First-principles data

Formula & Symmetry & Case & Functional & Remark & Result \\
\hline
tetragonal Ag2CuPS4 & I-4 & - & r2SCAN & - & volume per atom 19.9 Å3/atom \\
Ni3AuH & Pm-3m & double counting: fixed, bands: pbesol, kelvin: 600 & PBEsol+DMFT at 600 K with a fixed double counting & - & magnetic-ion character at the poorer band edge in DMFT, set to 0 if gapless or if a wide band determines the gap 0.00 % \\
BaSrAuAs & F-43m & - & r2SCAN and r2SCAN+rVV10 & signs depend on the cell's orientation & ionic contribution to the clamped EO tensor element r41 1.07 pm/V \\
orthorhombic Nb12InSn3 & Pmmm & (010) surface plane & r2SCAN & - & surface energy per unit area 2.04 J/m2 \\
trigonal NaRhS2 & P-3m1 & (11-20) surface plane, d_slab = 9.0 Å & HSE06 & - & theoretical E_g^dir 1.274 eV \\
P4_2/mnm MgF2(110)/I-4 ZnIn2Te4(100) & - & - & r2SCAN+rVV10 & - & interfacial work of separation 0.13 J/m2; shortest interatomic distance across the interface 2.94 Å; interface dipole potential 0.08 eV \\
Cu2CdGeTe3S & Cm & - & HSE06 & - & theoretical electronic band gap 0.75 eV \\
non-crystalline La0.73Hf0.27O1.635 & - & - & r2SCAN+rVV10 & a learned potential made the glass & c_v (harmonic, 500 K) 0.348 J/(g K); c_v (harmonic, 600 K) 0.355 J/(g K) \\